First-principles data

MgTiCrO4 [P1], substitutionally disordered alloy by r2SCAN+U → energy of mixing 9.2 meV/atom, symmetric Margules parameter W 0.128 eV per shared site, net spin magnetization 0.00 μB per atom, mass density 4.13 g/cm^3, deviation from Vegard's law, (V − V_Vegard)/V_Vegard -0.1 %
Hf0.619W0.381Se2 [P-3m1], random alloy by r2SCAN+rVV10 → energy of mixing 19.2 meV/atom, symmetric Margules parameter W 0.244 eV per shared site, net spin magnetization 0.06 μB per atom, mass density 7.95 g/cm^3, deviation from Vegard's law, (V − V_Vegard)/V_Vegard 0.3 %
CdZnS (75% Cd) [P63mc], substitutionally disordered alloy by r2SCAN+rVV10 → energy of mixing 10.7 meV/atom, symmetric Margules parameter W 0.114 eV per shared site, mass density 4.69 g/cm^3, deviation from Vegard's law, (V − V_Vegard)/V_Vegard -0.2 %
Ni2.25Cu0.75Pt [Pm-3m], substitutionally disordered alloy by DFT (r2SCAN) → energy of mixing 23.6 meV/atom, symmetric Margules parameter W 0.168 eV per shared site, net spin magnetization 0.53 μB per atom, mass density 12.9 g/cm^3, deviation from Vegard's law, (V − V_Vegard)/V_Vegard 0.2 %
Al0.933Ru0.067As [F-43m], substitutionally disordered alloy by DFT (r2SCAN) → energy of mixing 44.5 meV/atom, symmetric Margules parameter W 1.430 eV per shared site, mass density 3.90 g/cm^3, deviation from Vegard's law, (V − V_Vegard)/V_Vegard 0.4 %
Ni0.625Mg0.375O [Fm-3m], substitutionally disordered alloy by r2SCAN+U → energy of mixing -7.3 meV/atom, symmetric Margules parameter W -0.062 eV per shared site, mass density 5.58 g/cm^3, deviation from Vegard's law, (V − V_Vegard)/V_Vegard -0.1 %
Hf0.233Ti0.767S3 [P21/m], substitutionally disordered alloy by r2SCAN+rVV10 → energy of mixing 4.5 meV/atom, symmetric Margules parameter W 0.102 eV per shared site, mass density 3.80 g/cm^3, deviation from Vegard's law, (V − V_Vegard)/V_Vegard 0.4 %
In0.75Rh0.25N [P63mc], random alloy by DFT (r2SCAN) → energy of mixing 182.5 meV/atom, symmetric Margules parameter W 1.947 eV per shared site, net spin magnetization 0.01 μB per atom, mass density 7.08 g/cm^3, deviation from Vegard's law, (V − V_Vegard)/V_Vegard 0.9 %
GdTi0.375Ga0.625O3 [Pnma], substitutionally disordered alloy by r2SCAN+U → energy of mixing 4.7 meV/atom, symmetric Margules parameter W 0.099 eV per shared site, net spin magnetization 1.32 μB per atom, mass density 7.72 g/cm^3, deviation from Vegard's law, (V − V_Vegard)/V_Vegard 0.2 %
La0.25Sc0.75VO4 [I41/amd], substitutionally disordered alloy by DFT (r2SCAN) → energy of mixing 22.4 meV/atom, symmetric Margules parameter W 0.716 eV per shared site, mass density 4.04 g/cm^3, deviation from Vegard's law, (V − V_Vegard)/V_Vegard 0.3 %
BaZr0.2Si0.8(PO4)2 [C2/m], substitutionally disordered alloy by DFT (r2SCAN) → energy of mixing 11.7 meV/atom, symmetric Margules parameter W 0.875 eV per shared site, mass density 3.93 g/cm^3, deviation from Vegard's law, (V − V_Vegard)/V_Vegard -0.1 %
In0.938Mo0.062N [P63mc], random alloy by DFT (r2SCAN) → energy of mixing 31.4 meV/atom, symmetric Margules parameter W 1.073 eV per shared site, net spin magnetization 0.06 μB per atom, mass density 6.81 g/cm^3, deviation from Vegard's law, (V − V_Vegard)/V_Vegard 1.4 %
Ga0.923B0.077P [F-43m], substitutionally disordered alloy by DFT (r2SCAN) → energy of mixing 42.4 meV/atom, symmetric Margules parameter W 1.195 eV per shared site, mass density 4.10 g/cm^3, deviation from Vegard's law, (V − V_Vegard)/V_Vegard -0.1 %
ZnS0.969O0.031 [F-43m], substitutionally disordered alloy by DFT (r2SCAN) → energy of mixing 9.5 meV/atom, symmetric Margules parameter W 0.638 eV per shared site, mass density 4.18 g/cm^3, deviation from Vegard's law, (V − V_Vegard)/V_Vegard -0.1 %
CaV0.75Sn0.25O3 [Pnma], substitutionally disordered alloy by r2SCAN+U → energy of mixing 17.6 meV/atom, symmetric Margules parameter W 0.470 eV per shared site, net spin magnetization 0.00 μB per atom, mass density 4.63 g/cm^3, deviation from Vegard's law, (V − V_Vegard)/V_Vegard 0.4 %
Sn0.75Mn0.25S [Pnma], random alloy by r2SCAN+rVV10 (remark: The cell didn't keep the structure that is given, since its atoms moved up to 1.4 Å from their sites, so its values are those of a distorted form) → energy of mixing 84.5 meV/atom, symmetric Margules parameter W 0.901 eV per shared site, net spin magnetization 0.00 μB per atom, mass density 4.77 g/cm^3, deviation from Vegard's law, (V − V_Vegard)/V_Vegard 4.3 %
Cu0.254Rh0.746 [Fm-3m], substitutionally disordered alloy by DFT (r2SCAN) → energy of mixing 50.4 meV/atom, symmetric Margules parameter W 0.266 eV per shared site, mass density 11.62 g/cm^3, deviation from Vegard's law, (V − V_Vegard)/V_Vegard 1.2 %
Pb0.633Ag0.367Se [Fm-3m], substitutionally disordered alloy by r2SCAN+rVV10 → energy of mixing 50.6 meV/atom, symmetric Margules parameter W 0.436 eV per shared site, mass density 8.17 g/cm^3, deviation from Vegard's law, (V − V_Vegard)/V_Vegard -0.3 %
InAlN (63.3% In) [P63mc], substitutionally disordered alloy by DFT (r2SCAN) → energy of mixing 57.4 meV/atom, symmetric Margules parameter W 0.495 eV per shared site, mass density 5.95 g/cm^3, deviation from Vegard's law, (V − V_Vegard)/V_Vegard -0.4 %
HfSiSeS (75% S) [P4/nmm], substitutionally disordered alloy by r2SCAN+rVV10 → energy of mixing 7.4 meV/atom, symmetric Margules parameter W 0.119 eV per shared site, mass density 8.22 g/cm^3, deviation from Vegard's law, (V − V_Vegard)/V_Vegard 0.0 %
Mo0.629W0.371Se2 [R3m], substitutionally disordered alloy by r2SCAN+rVV10 → energy of mixing -1.2 meV/atom, symmetric Margules parameter W -0.015 eV per shared site, mass density 7.68 g/cm^3, deviation from Vegard's law, (V − V_Vegard)/V_Vegard -0.1 %
Mg0.111Zn0.889Se [F-43m], random alloy by r2SCAN+rVV10 → energy of mixing 5.7 meV/atom, symmetric Margules parameter W 0.115 eV per shared site, mass density 5.09 g/cm^3, deviation from Vegard's law, (V − V_Vegard)/V_Vegard 0.0 %
BN0.964Sb0.036 [P21/m], substitutionally disordered alloy by r2SCAN+rVV10 (remark: The cell didn't keep the structure that is given, since its atoms moved up to 2.7 Å from their sites and it was strained by 63%, so its values are those of a distorted form) → energy of mixing 61.8 meV/atom, symmetric Margules parameter W 3.588 eV per shared site, mass density 2.36 g/cm^3, deviation from Vegard's law, (V − V_Vegard)/V_Vegard 56.8 %
In0.867Bi0.133N [P63mc], substitutionally disordered alloy by DFT (r2SCAN) (remark: The cell didn't keep the structure that is given, since its atoms moved up to 1.4 Å from their sites, so its values are those of a distorted form) → energy of mixing 40.1 meV/atom, symmetric Margules parameter W 0.694 eV per shared site, mass density 7.29 g/cm^3, deviation from Vegard's law, (V − V_Vegard)/V_Vegard -0.6 %